Within r²SCAN, InGa2AlO6 (No. 33) is found to have a conventional cell volume of 426.8 Å³ and a number of formula units Z of 4.

MoGeC2 (No. 156) was studied in PBEsol, where its conventional cell volume (8 atoms) equals 98.05 Å³.

Within r²SCAN+U, NiPt3O6 (No. 55) is found to have a conventional cell volume (Z = 2) of 222.8 Å³.

Within r²SCAN+rVV10, Sc2MnRh3 (No. 65) is found to have a conventional cell volume (Z = 2) of 185.7 Å³.

Within PBEsol, Ba2Mg2Sb2O (P63/mmc) is found to have a conventional cell volume (14 atoms) of 388.9 Å³.

Tl2PbNp3O12 (No. 166) was studied in r²SCAN, where its conventional cell volume (hexagonal axes, Z = 3) equals 922.9 Å³ and its volume per atom equals 17.09 Å³.

AuBiTe (C2/c) was studied in PET-MAD-S 1.6+D3(BJ) (machine-learned potential) (remark: doubtful: it relaxed to a cell whose proportions differ from the given one's by over 8%), where its conventional cell volume equals 656.4 Å³ and its number of formula units Z equals 8.

Within r²SCAN, Ga4Sb3P (No. 215) is found to have a conventional cell volume of 211.9 Å³ and a number of formula units Z of 1.

Pd3As (I-4) was studied in PET-OMat-S (machine-learned potential), where its conventional cell volume (Z = 8) equals 501.2 Å³.

Within MACE-MPA-0 (machine-learned potential), InGaPSb (No. 156) is found to have a conventional cell volume (4 atoms) of 112.6 Å³.

Within vdW-DF, FeNiZn2 (P4/mmm) is found to have a conventional cell volume (4 atoms) of 51.82 Å³.

CsKWO4 (No. 63) was studied in r²SCAN, where its conventional cell volume (Z = 4) equals 651.3 Å³.